First-principles data

Formula, Space group, Case, Method, "ΔE_form(H_i, q = +1, E_F = E_VBM) from DD-RSH-CAM with a H2(g) reservoir [eV]"
Ca3Cd2O5, Immm, interstitial H, the study of a defect in DD-RSH-CAM (with r2SCAN+rVV10's lattice and size correction), -1.78
SbPS4, P-1, interstitial H, the study of a defect in DD-RSH-CAM (with r2SCAN+rVV10's lattice and size correction), -0.57